Q: What does DFT-r2SCAN give for Ce2RuRh3P4 in P-4m2?
A: The dNN(Rh–P) is 2.34 Å, the dNN(Ru–P) is 2.43 Å and the dNN(Ce–P) is 3.08 Å.

Task: estimate the r2SCAN+rVV10 result for RbAuBr3 in C2/m.
Answer: dNN(Au–Br) 2.44 Å and dNN(Rb–Br) 3.47 Å

Task: estimate the r2SCAN+rVV10 result for PbTcO4Cl in C2/m.
Answer: dNN(Tc–O) 1.70 Å, dNN(Pb–O) 2.52 Å and dNN(Pb–Cl) 2.72 Å

Q: What does r2SCAN+rVV10 give for CsTlTcCl6 in P-31c?
A: The dNN(Tc–Cl) is 2.36 Å, the dNN(Tl–Cl) is 3.21 Å and the dNN(Cs–Cl) is 3.36 Å.

Task: estimate the DFT-r2SCAN result for Nb2NiSi2 in C2/m.
Answer: dNN(Ni–Si) 2.21 Å and dNN(Nb–Si) 2.61 Å

Q: What does DFT-r2SCAN give for RbInO2 in R-3m?
A: The dNN(In–O) is 2.23 Å and the dNN(Rb–O) is 2.84 Å.

Q: What does DFT-r2SCAN give for PbLaO in P4/nmm?
A: The dNN(La–O) is 2.39 Å and the nearest-neighbour Pb–Pb distance is 3.23 Å.

Q: What does DFT-r2SCAN give for half-Heusler NbIrGe in F-43m?
A: The dNN(Ir–Ge) is 2.59 Å and the dNN(Nb–Ir) is 2.59 Å.

Task: estimate the r2SCAN+U result for Cs2Co3F8 in C2/m.
Answer: dNN(Co–F) 2.01 Å and dNN(Cs–F) 2.82 Å

Task: estimate the DFT-r2SCAN result for FePd2Ag in R-3m.
Answer: dNN(Fe–Pd) 2.61 Å and nearest-neighbour Ag–Ag distance 2.79 Å

Task: estimate the r2SCAN+rVV10 result for C6H14N8O10S in C2/c.
Answer: dNN(H–O) 0.98 Å, dNN(H–N) 1.02 Å, dNN(C–O) 1.22 Å, dNN(C–N) 1.30 Å and dNN(O–S) 1.47 Å

Q: What does DFT-r2SCAN give for LaScMn2Si2C in Cm?
A: The dNN(Mn–C) is 1.90 Å, the dNN(Mn–Si) is 2.41 Å, the dNN(Sc–C) is 2.45 Å, the nearest-neighbour Si–Si distance is 2.46 Å and the dNN(La–C) is 2.72 Å.

Q: What does r2SCAN+U+rVV10 give for CsK2FeCl5 in I4/mcm?
A: The dNN(Fe–Cl) is 2.31 Å, the dNN(K–Cl) is 3.10 Å and the dNN(Cs–Cl) is 3.56 Å.

Q: What does DFT-r2SCAN give for ScMgZn in P63/mmc?
A: The dNN(Sc–Zn) is 2.76 Å and the nearest-neighbour Mg–Mg distance is 2.92 Å.

Task: estimate the DFT-r2SCAN result for Tc2P3 in C2/m.
Answer: nearest-neighbour P–P distance 2.23 Å and dNN(Tc–P) 2.29 Å

Task: estimate the r2SCAN+rVV10 result for C18H17N3S2 in P21.
Answer: dNN(H–N) 1.02 Å, dNN(C–H) 1.08 Å, dNN(C–N) 1.30 Å, nearest-neighbour C–C distance 1.39 Å and dNN(C–S) 1.66 Å

Q: What does r2SCAN+rVV10 give for RbSbS2 in P-1?
A: The dNN(Sb–S) is 2.40 Å and the dNN(Rb–S) is 3.26 Å.

Task: estimate the DFT-r2SCAN result for Rb2Pb4O7 in P-1.
Answer: dNN(Pb–O) 2.15 Å and dNN(Rb–O) 2.82 Å

Q: What does r2SCAN+rVV10 give for La2Rh3Bi5 in Cmc21?
A: The dNN(Rh–Bi) is 2.71 Å, the dNN(La–Rh) is 2.78 Å and the dNN(La–Bi) is 3.29 Å.

Task: estimate the DFT-r2SCAN result for YCu3Te3 in Pnnm.
Answer: dNN(Cu–Te) 2.59 Å, nearest-neighbour Cu–Cu distance 2.61 Å and dNN(Y–Cu) 2.95 Å

Task: estimate the DFT-r2SCAN result for La6Zn23Ge in Fm-3m.
Answer: nearest-neighbour Zn–Zn distance 2.69 Å and dNN(La–Ge) 2.95 Å

Q: What does DFT-r2SCAN give for K3NbO(PO4)2 in P21/c?
A: The dNN(P–O) is 1.50 Å, the dNN(Nb–O) is 1.75 Å and the dNN(K–O) is 2.62 Å.

Q: What does DFT-r2SCAN give for CeLuCu2O2S2 in P4mm?
A: The dNN(Lu–O) is 2.19 Å, the dNN(Ce–O) is 2.33 Å and the dNN(Cu–S) is 2.37 Å.

Q: What does DFT-r2SCAN give for Sm(SeO3)Cl in Pnma?
A: The dNN(Se–O) is 1.67 Å, the dNN(Sm–O) is 2.27 Å and the dNN(Sm–Cl) is 2.79 Å.

Q: What does r2SCAN+rVV10 give for Rb3AgSe4 in Immm?
A: The nearest-neighbour Se–Se distance is 2.44 Å, the dNN(Ag–Se) is 2.70 Å and the dNN(Rb–Se) is 3.42 Å.

Q: What does DFT-r2SCAN give for La3Mg3Ni2 in C2/m?
A: The dNN(Mg–Ni) is 2.64 Å, the dNN(La–Ni) is 2.68 Å, the dNN(La–Mg) is 3.35 Å and the nearest-neighbour Mg–Mg distance is 3.45 Å.

Task: estimate the r2SCAN+U result for AgMnHF6 in P1.
Answer: dNN(H–F) 1.00 Å, dNN(Mn–F) 1.79 Å and dNN(Ag–F) 2.13 Å

Q: What does DFT-r2SCAN give for Rb2KAcF8 in I-4m2?
A: The dNN(Ac–F) is 2.51 Å, the dNN(K–F) is 2.70 Å and the dNN(Rb–F) is 2.80 Å.

Q: What does DFT-r2SCAN give for Cs4PaO5 in P-1?
A: The dNN(Pa–O) is 2.07 Å and the dNN(Cs–O) is 2.87 Å.

Task: estimate the DFT-r2SCAN result for Al2SeO6 in Pnnm.
Answer: dNN(Se–O) 1.75 Å and dNN(Al–O) 1.86 Å

Task: estimate the DFT-r2SCAN result for AgCu2F6 in C2/m.
Answer: dNN(Cu–F) 1.91 Å and dNN(Ag–F) 2.26 Å

Q: What does DFT-r2SCAN give for ScCoSn in Pnma?
A: The dNN(Co–Sn) is 2.56 Å and the dNN(Sc–Co) is 2.72 Å.